Task: estimate the r²SCAN+U result for Mo2CoSb2O10 (space group C2/c).
Answer: ΘCW 0.85 K

Task: estimate the DFT (r2SCAN) result for Mn3NiRh2As3 (space group Amm2).
Answer: DOS at EF 0.41 per eV per atom

Q: What does DFT (r2SCAN) give for Ta substituting for Nb (site 1 of 3) in Nb3V2CN4 (space group P3m1) (1 in 12)?
A: The N(E) within ~0.4 eV of EF is 0.380 states/eV per atom.

Q: What does r²SCAN with HSE06 band edges give for a substitutional N impurity at the S site in ZnMgSeS (space group R3m) (at the chemical potential limit most favorable to the defect) (remark: further charges may be stable)?
A: The charge-state +1 formation energy (EF at the VB maximum) is 3.18 eV, the charge-state 0 formation energy (EF at the VB maximum) is 2.31 eV and the charge-state -1 formation energy (EF at the VB maximum) is 2.86 eV.